DFT results

Rb4SnO3 (Cc)
functional: r2SCAN+rVV10 shifted to the HSE06 gap
refractive index extrapolated to infinite wavelength: 1.88
high-frequency relative permittivity: 3.55
real part of the complex refractive index at 589 nm: 2.02
Δn (long-wavelength limit): 0.042
birefringence value (Δn) at λ = 589 nm: 0.075
direct absorption edge (α = 1 μm⁻¹): 2.85 eV

CaBi₂S₄ (calcium bismuth sulfide) (Cmcm, no. 63)
functional: r2SCAN shifted to the HSE06 gap with spin–orbit coupling
refractive index extrapolated to infinite wavelength: 3.52
high-frequency relative permittivity: 12.4
real part of the complex refractive index at 589 nm: 4.26
Δn (long-wavelength limit): 0.310
birefringence value (Δn) at λ = 589 nm: 0.359
direct absorption edge (α = 1 μm⁻¹): 0.98 eV

Sr5PbTe6 (C2/m)
functional: r2SCAN shifted to the HSE06 gap with spin–orbit coupling
refractive index extrapolated to infinite wavelength: 2.56
high-frequency relative permittivity: 6.53
real part of the complex refractive index at 589 nm: 2.85
Δn (long-wavelength limit): 0.002
birefringence value (Δn) at λ = 589 nm: 0.007
direct absorption edge (α = 1 μm⁻¹): 2.70 eV

Na₂SnTeS₄ (I4̄, no. 82)
functional: r2SCAN+rVV10 shifted to the HSE06 gap
refractive index extrapolated to infinite wavelength: 2.58
high-frequency relative permittivity: 6.68
real part of the complex refractive index at 589 nm: 2.87
Δn (long-wavelength limit): 0.512
birefringence value (Δn) at λ = 589 nm: 0.697
direct absorption edge (α = 1 μm⁻¹): 2.66 eV

Li6FeV(CO3)2(PO4)2 (Pm)
functional: r2SCAN+U shifted to the HSE06 gap
refractive index extrapolated to infinite wavelength: 1.64
high-frequency relative permittivity: 2.67
real part of the complex refractive index at 589 nm: 1.65
Δn (long-wavelength limit): 0.084
birefringence value (Δn) at λ = 589 nm: 0.088
Abbe's number: 60

Rb₂CaPbF₆ (rubidium calcium lead fluoride) (Fm3̄m, no. 225)
functional: r2SCAN shifted to the HSE06 gap with spin–orbit coupling
refractive index extrapolated to infinite wavelength: 1.54
high-frequency relative permittivity: 2.37
real part of the complex refractive index at 589 nm: 1.56
Abbe's number: 42
direct absorption edge (α = 1 μm⁻¹): 5.73 eV
calculated E_onset − Eg: 0.00 eV

YPdF₆ (yttrium palladium fluoride) (P1̄, no. 2)
functional: r2SCAN shifted to the HSE06 gap
refractive index extrapolated to infinite wavelength: 1.62
high-frequency relative permittivity: 2.62
real part of the complex refractive index at 589 nm: 1.65
Δn (long-wavelength limit): 0.052
birefringence value (Δn) at λ = 589 nm: 0.056
Abbe's number: 21

TlAuPuSe₃ (thallium gold plutonium selenide) (Cmcm, no. 63)
functional: r2SCAN+rVV10 shifted to the HSE06 gap
refractive index extrapolated to infinite wavelength: 3.66
high-frequency relative permittivity: 13.4
real part of the complex refractive index at 589 nm: 2.82
Δn (long-wavelength limit): 0.591
birefringence value (Δn) at λ = 589 nm: 0.828
direct absorption edge (α = 1 μm⁻¹): 0.80 eV

KCu₂MnCl₈ (potassium copper manganese chloride) (P1̄, no. 2)
functional: r2SCAN+U+rVV10 shifted to the HSE06 gap
refractive index extrapolated to infinite wavelength: 2.00
high-frequency relative permittivity: 4.00
real part of the complex refractive index at 589 nm: 2.15
Δn (long-wavelength limit): 0.263
birefringence value (Δn) at λ = 589 nm: 0.577
direct absorption edge (α = 1 μm⁻¹): 1.74 eV

intermetallic Fr₄CdBi₂ (R3̄m, no. 166)
functional: r2SCAN shifted to the HSE06 gap with spin–orbit coupling
refractive index extrapolated to infinite wavelength: 2.67
high-frequency relative permittivity: 7.15
real part of the complex refractive index at 589 nm: 3.18
Δn (long-wavelength limit): 0.501
birefringence value (Δn) at λ = 589 nm: 1.135
direct absorption edge (α = 1 μm⁻¹): 1.05 eV

K₃La₂BiS₆ (potassium lanthanum bismuth sulfide) (C2/m, no. 12)
functional: r2SCAN+rVV10 shifted to the HSE06 gap
refractive index extrapolated to infinite wavelength: 2.31
high-frequency relative permittivity: 5.34
real part of the complex refractive index at 589 nm: 2.45
Δn (long-wavelength limit): 0.156
birefringence value (Δn) at λ = 589 nm: 0.200
Abbe's number: 12

Tl₃TmSb₂Se₆ (C2/m, no. 12)
functional: r2SCAN+rVV10 shifted to the HSE06 gap
refractive index extrapolated to infinite wavelength: 3.72
high-frequency relative permittivity: 13.8
real part of the complex refractive index at 589 nm: 4.99
Δn (long-wavelength limit): 0.074
birefringence value (Δn) at λ = 589 nm: 0.114
direct absorption edge (α = 1 μm⁻¹): 1.57 eV

(H3O)CdCl3 (Pnma)
functional: r2SCAN+rVV10 shifted to the HSE06 gap
refractive index extrapolated to infinite wavelength: 1.74
high-frequency relative permittivity: 3.01
real part of the complex refractive index at 589 nm: 1.76
Δn (long-wavelength limit): 0.033
birefringence value (Δn) at λ = 589 nm: 0.036
Abbe's number: 41

TlSbP₂S₆ (P2₁, no. 4)
functional: r2SCAN+rVV10 shifted to the HSE06 gap
refractive index extrapolated to infinite wavelength: 2.67
high-frequency relative permittivity: 7.11
real part of the complex refractive index at 589 nm: 2.90
Δn (long-wavelength limit): 0.238
birefringence value (Δn) at λ = 589 nm: 0.307
direct absorption edge (α = 1 μm⁻¹): 2.86 eV

Cs₂SnIBrCl₂ (I4mm, no. 107)
functional: r2SCAN+rVV10 shifted to the HSE06 gap
refractive index extrapolated to infinite wavelength: 2.01
high-frequency relative permittivity: 4.04
real part of the complex refractive index at 589 nm: 2.47
Δn (long-wavelength limit): 0.041
birefringence value (Δn) at λ = 589 nm: 0.549
direct absorption edge (α = 1 μm⁻¹): 2.03 eV

Ca₂HgAsP (Cmc2₁, no. 36)
functional: r2SCAN shifted to the HSE06 gap
refractive index extrapolated to infinite wavelength: 3.20
high-frequency relative permittivity: 10.3
real part of the complex refractive index at 589 nm: 3.77
Δn (long-wavelength limit): 0.201
birefringence value (Δn) at λ = 589 nm: 0.140
direct absorption edge (α = 1 μm⁻¹): 1.36 eV

Sr₄TeSe₃ (P2/c, no. 13)
functional: r2SCAN+rVV10 shifted to the HSE06 gap
refractive index extrapolated to infinite wavelength: 2.22
high-frequency relative permittivity: 4.94
real part of the complex refractive index at 589 nm: 2.35
Δn (long-wavelength limit): 0.001
birefringence value (Δn) at λ = 589 nm: 0.001
Abbe's number: 13

BaGdCuSe₂S (Cmcm, no. 63)
functional: r2SCAN+rVV10 shifted to the HSE06 gap
refractive index extrapolated to infinite wavelength: 2.54
high-frequency relative permittivity: 6.48
real part of the complex refractive index at 589 nm: 2.74
Δn (long-wavelength limit): 0.068
birefringence value (Δn) at λ = 589 nm: 0.076
direct absorption edge (α = 1 μm⁻¹): 2.55 eV

FeAl₂I₈ (iron aluminum iodide) (C2/m, no. 12)
functional: r2SCAN+U+rVV10 shifted to the HSE06 gap
refractive index extrapolated to infinite wavelength: 2.04
high-frequency relative permittivity: 4.15
real part of the complex refractive index at 589 nm: 2.11
Δn (long-wavelength limit): 0.080
birefringence value (Δn) at λ = 589 nm: 0.103
Abbe's number: 19

C₄H₁₈Cl₃GdN₆O₈ (C2/c, no. 15)
functional: r2SCAN+rVV10 shifted to the HSE06 gap
refractive index extrapolated to infinite wavelength: 1.61
high-frequency relative permittivity: 2.59
real part of the complex refractive index at 589 nm: 1.63
Δn (long-wavelength limit): 0.102
birefringence value (Δn) at λ = 589 nm: 0.109
Abbe's number: 52

Tb(SO4)F·H2O (P21/c)
functional: r2SCAN shifted to the HSE06 gap
refractive index extrapolated to infinite wavelength: 1.63
high-frequency relative permittivity: 2.66
real part of the complex refractive index at 589 nm: 1.64
Δn (long-wavelength limit): 0.036
birefringence value (Δn) at λ = 589 nm: 0.036
Abbe's number: 82

SrCa₂SnTe₄ (strontium calcium tin telluride) (P2/m, no. 10)
functional: r2SCAN+rVV10 shifted to the HSE06 gap
refractive index extrapolated to infinite wavelength: 2.84
high-frequency relative permittivity: 8.07
real part of the complex refractive index at 589 nm: 3.28
Δn (long-wavelength limit): 0.055
birefringence value (Δn) at λ = 589 nm: 0.145
direct absorption edge (α = 1 μm⁻¹): 2.41 eV

C₅H₆N₂O₄ (P1̄, no. 2)
functional: r2SCAN+rVV10 shifted to the HSE06 gap
refractive index extrapolated to infinite wavelength: 1.65
high-frequency relative permittivity: 2.71
real part of the complex refractive index at 589 nm: 1.67
Δn (long-wavelength limit): 0.355
birefringence value (Δn) at λ = 589 nm: 0.375
Abbe's number: 45

BaNi₄O₈ (barium nickel oxide) (R3̄m, no. 166)
functional: r2SCAN+U shifted to the HSE06 gap
refractive index extrapolated to infinite wavelength: 2.40
high-frequency relative permittivity: 5.78
real part of the complex refractive index at 589 nm: 2.73
Δn (long-wavelength limit): 0.429
birefringence value (Δn) at λ = 589 nm: 0.661
direct absorption edge (α = 1 μm⁻¹): 1.92 eV

Gd₂HgO₄ (gadolinium mercury oxide) (C2/m, no. 12)
functional: r2SCAN shifted to the HSE06 gap
refractive index extrapolated to infinite wavelength: 2.09
high-frequency relative permittivity: 4.37
real part of the complex refractive index at 589 nm: 2.14
Δn (long-wavelength limit): 0.137
birefringence value (Δn) at λ = 589 nm: 0.151
Abbe's number: 28

Sr₄BiSbO (Cmcm, no. 63)
functional: r2SCAN shifted to the HSE06 gap with spin–orbit coupling
refractive index extrapolated to infinite wavelength: 2.79
high-frequency relative permittivity: 7.79
real part of the complex refractive index at 589 nm: 3.26
Δn (long-wavelength limit): 0.104
birefringence value (Δn) at λ = 589 nm: 0.191
direct absorption edge (α = 1 μm⁻¹): 1.41 eV

CuHPO3·2H2O (P212121)
functional: r2SCAN shifted to the HSE06 gap
refractive index extrapolated to infinite wavelength: 1.60
high-frequency relative permittivity: 2.55
real part of the complex refractive index at 589 nm: 1.61
Δn (long-wavelength limit): 0.036
birefringence value (Δn) at λ = 589 nm: 0.040
Abbe's number: 46

Rb2PdTe2 (Immm)
functional: r2SCAN+rVV10 shifted to the HSE06 gap
refractive index extrapolated to infinite wavelength: 2.58
high-frequency relative permittivity: 6.64
real part of the complex refractive index at 589 nm: 3.39
Δn (long-wavelength limit): 0.934
birefringence value (Δn) at λ = 589 nm: 2.207
direct absorption edge (α = 1 μm⁻¹): 2.19 eV

intermetallic CrCoRuAl (F4̄3m, no. 216)
functional: r2SCAN shifted to the HSE06 gap
refractive index extrapolated to infinite wavelength: 6.80
high-frequency relative permittivity: 46.3
real part of the complex refractive index at 589 nm: 4.59
direct absorption edge (α = 1 μm⁻¹): 0.50 eV
calculated E_onset − Eg: 0.04 eV
direct absorption edge (α = 10 μm⁻¹): 0.75 eV

Cs₂PbCl₂F₂ (I4/mmm, no. 139)
functional: r2SCAN+rVV10 shifted to the HSE06 gap
refractive index extrapolated to infinite wavelength: 1.73
high-frequency relative permittivity: 3.00
real part of the complex refractive index at 589 nm: 1.77
Δn (long-wavelength limit): 0.099
birefringence value (Δn) at λ = 589 nm: 0.112
Abbe's number: 30

RbAuInCl₆ (rubidium gold indium chloride) (C2, no. 5)
functional: r2SCAN+rVV10 shifted to the HSE06 gap
refractive index extrapolated to infinite wavelength: 1.80
high-frequency relative permittivity: 3.25
real part of the complex refractive index at 589 nm: 1.83
Δn (long-wavelength limit): 0.176
birefringence value (Δn) at λ = 589 nm: 0.158
direct absorption edge (α = 1 μm⁻¹): 1.85 eV

Rb₆U₂Mo₄O₂₁ (rubidium uranium molybdenum oxide) (P1̄, no. 2)
functional: r2SCAN shifted to the HSE06 gap with spin–orbit coupling
refractive index extrapolated to infinite wavelength: 1.84
high-frequency relative permittivity: 3.38
real part of the complex refractive index at 589 nm: 1.88
Δn (long-wavelength limit): 0.030
birefringence value (Δn) at λ = 589 nm: 0.027
Abbe's number: 28